With DFT (r2SCAN), we obtain for ZrTe in P-6m2 a phonon entropy S$_{ph}$(50 K) of 6.0 J/(mol K), a phonon entropy S$_{ph}$(100 K) of 23.0 J/(mol K), a phonon entropy S$_{ph}$(200 K) of 50.8 J/(mol K), a phonon entropy S$_{ph}$(298 K) of 69.4 J/(mol K), a phonon entropy S$_{ph}$(600 K) of 103.4 J/(mol K) and a phonon entropy S$_{ph}$(1000 K) of 128.6 J/(mol K).
Calculations on SnAuCu in #139 with DFT (r2SCAN) yield a phonon entropy S$_{ph}$(50 K) of 27.3 J/(mol K), a phonon entropy S$_{ph}$(100 K) of 63.0 J/(mol K), a phonon entropy S$_{ph}$(200 K) of 109.5 J/(mol K), a phonon entropy S$_{ph}$(298 K) of 138.3 J/(mol K), a phonon entropy S$_{ph}$(600 K) of 189.9 J/(mol K) and a phonon entropy S$_{ph}$(1000 K) of 228.0 J/(mol K).
Calculations on tungsten aluminum boride MAB phase (WAlB) with DFT (r2SCAN) yield a phonon entropy S$_{ph}$(50 K) of 2.4 J/(mol K), a phonon entropy S$_{ph}$(100 K) of 12.3 J/(mol K), a phonon entropy S$_{ph}$(200 K) of 35.7 J/(mol K), a phonon entropy S$_{ph}$(298 K) of 56.4 J/(mol K), a phonon entropy S$_{ph}$(600 K) of 101.4 J/(mol K) and a phonon entropy S$_{ph}$(1000 K) of 137.7 J/(mol K).
Calculations on ZrNbP$_3$O$_{12}$ in #161 with DFT (r2SCAN) yield a phonon entropy S$_{ph}$(50 K) of 22 J/(mol K), a phonon entropy S$_{ph}$(100 K) of 75 J/(mol K), a phonon entropy S$_{ph}$(200 K) of 185 J/(mol K), a phonon entropy S$_{ph}$(298 K) of 282 J/(mol K), a phonon entropy S$_{ph}$(600 K) of 508 J/(mol K) and a phonon entropy S$_{ph}$(1000 K) of 704 J/(mol K).
With DFT (r2SCAN), we obtain for Ca$_2$O$_2$F$_2$ in #12 a phonon entropy S$_{ph}$(50 K) of 4.2 J/(mol K), a phonon entropy S$_{ph}$(100 K) of 24.6 J/(mol K), a phonon entropy S$_{ph}$(200 K) of 80.4 J/(mol K), a phonon entropy S$_{ph}$(298 K) of 126.6 J/(mol K), a phonon entropy S$_{ph}$(600 K) of 220.8 J/(mol K) and a phonon entropy S$_{ph}$(1000 K) of 294.6 J/(mol K).
Calculations on Li$_4$Be$_3$P$_3$O$_{12}$Cl sodalite with DFT (r2SCAN) yield a phonon entropy S$_{ph}$(50 K) of 12 J/(mol K), a phonon entropy S$_{ph}$(100 K) of 55 J/(mol K), a phonon entropy S$_{ph}$(200 K) of 177 J/(mol K), a phonon entropy S$_{ph}$(298 K) of 297 J/(mol K), a phonon entropy S$_{ph}$(600 K) of 593 J/(mol K) and a phonon entropy S$_{ph}$(1000 K) of 858 J/(mol K).
Calculations on V$_3$MnO$_8$ in #8 with r²SCAN+U yield a phonon entropy S$_{ph}$(50 K) of 8 J/(mol K), a phonon entropy S$_{ph}$(100 K) of 42 J/(mol K), a phonon entropy S$_{ph}$(200 K) of 130 J/(mol K), a phonon entropy S$_{ph}$(298 K) of 209 J/(mol K), a phonon entropy S$_{ph}$(600 K) of 385 J/(mol K) and a phonon entropy S$_{ph}$(1000 K) of 530 J/(mol K).
With DFT (r2SCAN), we obtain for CsK$_2$YbP$_2$O$_8$ in #164 a phonon entropy S$_{ph}$(50 K) of 41 J/(mol K), a phonon entropy S$_{ph}$(100 K) of 119 J/(mol K), a phonon entropy S$_{ph}$(200 K) of 246 J/(mol K), a phonon entropy S$_{ph}$(298 K) of 342 J/(mol K), a phonon entropy S$_{ph}$(600 K) of 542 J/(mol K) and a phonon entropy S$_{ph}$(1000 K) of 707 J/(mol K).
Calculations on Cu$_5$Si (pentacopper silicide) in #65 with DFT (r2SCAN) yield a phonon entropy S$_{ph}$(50 K) of 13.2 J/(mol K), a phonon entropy S$_{ph}$(100 K) of 55.2 J/(mol K), a phonon entropy S$_{ph}$(200 K) of 132.6 J/(mol K), a phonon entropy S$_{ph}$(298 K) of 186.6 J/(mol K), a phonon entropy S$_{ph}$(600 K) of 287.4 J/(mol K) and a phonon entropy S$_{ph}$(1000 K) of 363.0 J/(mol K).
With r²SCAN+rVV10, we obtain for MgCaSrAs$_2$ in #36 a phonon entropy S$_{ph}$(50 K) of 18.5 J/(mol K), a phonon entropy S$_{ph}$(100 K) of 59.5 J/(mol K), a phonon entropy S$_{ph}$(200 K) of 127.0 J/(mol K), a phonon entropy S$_{ph}$(298 K) of 172.5 J/(mol K), a phonon entropy S$_{ph}$(600 K) of 257.0 J/(mol K) and a phonon entropy S$_{ph}$(1000 K) of 320.0 J/(mol K).
Calculations on WNiMg$_2$O$_6$ in #146 with r²SCAN+U yield a phonon entropy S$_{ph}$(50 K) of 7 J/(mol K), a phonon entropy S$_{ph}$(100 K) of 32 J/(mol K), a phonon entropy S$_{ph}$(200 K) of 102 J/(mol K), a phonon entropy S$_{ph}$(298 K) of 168 J/(mol K), a phonon entropy S$_{ph}$(600 K) of 316 J/(mol K) and a phonon entropy S$_{ph}$(1000 K) of 436 J/(mol K).
With r²SCAN+rVV10, we obtain for CeRbTe$_2$ in #166 a phonon entropy S$_{ph}$(50 K) of 38.4 J/(mol K), a phonon entropy S$_{ph}$(100 K) of 90.4 J/(mol K), a phonon entropy S$_{ph}$(200 K) of 154.4 J/(mol K), a phonon entropy S$_{ph}$(298 K) of 193.2 J/(mol K), a phonon entropy S$_{ph}$(600 K) of 262.4 J/(mol K) and a phonon entropy S$_{ph}$(1000 K) of 313.2 J/(mol K).